Computed values

DFT (r2SCAN) run on Ni3 Pt1 (#166) finished: unit-cell parameter a = 2.613 Å, c = 24.66 Å, density = 12.68 g cm⁻³, mean nearest-neighbour (NN) spacing = 2.495 Å
DFT (r2SCAN) run on CaRh2Ge (P63/mmc) finished: ε″ (interband, 0.5 eV) = 80, ε″ (interband, 0.75 eV) = 45, ε″ (interband, 1 eV) = 31, ε″ (interband, 1.25 eV) = 37, ε″ (interband, 1.5 eV) = 26, ε″ (interband, 2 eV) = 19
DFT (r2SCAN) run on C3 Pb2 Ta1 Zr3 (#156) finished: density = 9.67 g cm⁻³, cohesive energy per atom = 6.63 eV atom⁻¹, N(E_F) = 0.537 per eV per atom
DFT (r2SCAN) run on raspite (PbWO4) (#14) finished: elastic shear modulus = 29.0 GPa, E-modulus = 74.7 GPa, Poisson ratio = 0.29, density = 8.31 g cm⁻³, bulk modulus −V(∂P/∂V) = 56.3 GPa, universal elastic anisotropy (A_U) = 0.98; vs observed: density 8.46 g/cm³ (raspite, natural mineral, specific gravity); PbWO4 (scheelite, I41/a): bulk modulus 64 GPa (298 K, isothermal, K' fixed at 4, high-pressure X-ray diffraction)